DFT results

compound	symmetry	system	method	remark	result	lab value
Y6AuSb2	P-62m	-	r²SCAN+rVV10	-	density of states at the Fermi level 0.60 per eV per atom	-
Hf4AgHgN2	P-3m1	(2+2) SL	HSE12+SOC	-	V/N 16.3 Å3/atom	-
CoPt2Zn	Cmmm	-	r2SCAN	-	net spin moment 0.00 μB/atom	-
Ni15Ti4O24	P-3m1	-	r²SCAN+U	-	V/N 10.1 Å3/atom	-
ZrSi2	Cmcm	-	PET-OMat (a learned potential that was trained on PBE), at its own relaxed structure and not DFT's	-	ΔHf -0.65 eV/atom	formation enthalpy -151 kJ/mol (C49, 298 K)
Y2FeIrGa4	Amm2	-	r²SCAN+rVV10	not the ground state	net spin moment 0.34 μB/atom	-
CaIn3Ge4	Pc	-	r2SCAN	-	ΔHf -0.19 eV/atom	-
Ca3LaFe4C4	I4mm	-0.5% isotropic strain within the (100) plane	SevenNet-0 (machine-learned potential)	-	softest optical mode frequency at q = 0 (negative if unstable) 64.11 cm⁻¹	-
CaCu2O2	I41/amd	-	r²SCAN with spin–orbit coupling	-	valence-band spin splitting 0.00 meV; spin-splitting coefficient αVB 0.00 eV Å; conduction-band spin splitting 0.00 meV; spin-splitting parameter α of the conduction band 0.00 eV Å	-
C16H28Mg3N2O24	P-1	-	r²SCAN+rVV10	-	elastic constant C45 4.6 GPa; elastic constant C46 6.1 GPa; elastic constant C56 2.1 GPa	-
NbFeAl2	P4/mmm	-	r2SCAN	-	ΔHf -0.28 eV/atom	-
Fe2CoNi8	C2/m	-	r2SCAN	-	per-atom electron population of the occupied Fe(3d) states 6.6; band center ε_3d − EF of occupied Fe states -3.44 eV; per-atom electron population of the occupied Co(3d) states 7.8; band center ε_3d − EF of occupied Co states -2.68 eV; per-atom electron population of the occupied Ni(3d) states 8.8; band center ε_3d − EF of occupied Ni states -2.30 eV	-
Hf3Ge(100) on top of SrTiO3(100)	-	-	r²SCAN+rVV10	-	minimum atom–atom distance between film and substrate 2.10 angstrom; interface dipole Δ -0.30 eV	-
LiVF3	R3c	-	r²SCAN+U	-	size of the V NMR quadrupolar coupling CQ 0.088 MHz; highest V NQR frequency 0.019 MHz; EFG tensor eigenvalue Vzz for F 5.01 ×10²¹ V/m²; EFG asymmetry parameter η at the F site 0.56	-
YPt9In2	P4/mmm	-	r2SCAN	metallic, and in good metals electrons carry most of the heat	K/μ 2.92; speed of longitudinal sound waves 4.17 km/s; S-wave velocity VS 2.02 km/s; Debye velocity 2.27 km/s; Debye temperature (ΘD) 265 K; κL,min 0.70 W m-1 K-1	-
Ca3Mn2Ge3O12 garnet	I41/a	temp. 300 K	r²SCAN+U	-	a-axis lattice thermal conductivity 3.3 W m-1 K-1; lattice thermal conductivity along the b axis 3.3 W m-1 K-1; lattice thermal conductivity κl in the c direction 2.6 W m-1 K-1	-
Ba2LaInS5	Cmc21	-	r²SCAN+rVV10 shifted to the HSE06 gap	-	calculated absorption onset relative to the band gap 0.15 eV; photon energy at which the direct absorption coefficient reaches 10 μm⁻¹ 3.83 eV; α at 589 nm (direct transitions only) 0.00 per μm; maximum theoretical PV efficiency for a 0.5-micrometer-thick absorber (direct absorption only) 9.2 %	-
Hf3MnO	Pm-3m	-	PBEsol	-	V/N 16.2 Å3/atom	-
Li2HPO3·H2O	P21/c	Mg substitutional on Li, 4e site (0.19, 0.68, 0.61), in equilibrium with the decomposition products of the host	r²SCAN+rVV10 with HSE06 band edges	-	defect formation energy E^f for a mid-gap Fermi level 1.14 eV	-
ZnNiMnF6	P-31c	at 300 K	r²SCAN+U	-	phonon frequency below which 50% of the heat is carried 62 cm⁻¹; phonon frequency below which 90% of the heat is carried 165 cm⁻¹	-
TlPt2Se3	P-3m1	-	HSE06 with spin–orbit coupling	-	intrinsic conductivity per unit relaxation time (σ/τ) at T = 600 K 0.0019 ×10¹⁸ per Ω m s; intrinsic conductivity per unit relaxation time (σ/τ) at T = 900 K 0.070 ×10¹⁸ per Ω m s	-
Fr2RbTaTe4	I-42m	-	r²SCAN+rVV10	-	energy above the convex hull 13 meV/atom; D_calc 5.44 g/cm^3; formation energy per atom including spin-orbit coupling -0.927 eV/atom	-
Mg2CdPd3Zn2	Immm	-	r2SCAN	-	calculated band-gap energy 0.00 eV	-
K2Cu3US5	Cmcm	-	r2SCAN	-	G 21.9 GPa; Young's modulus of elasticity 55.2 GPa; Poisson's ratio (μ) 0.26; D_calc 4.58 g/cm^3; bulk modulus of elasticity 37.0 GPa; universal anisotropy index (5G_V/GR + KV/KR − 6) 0.77	-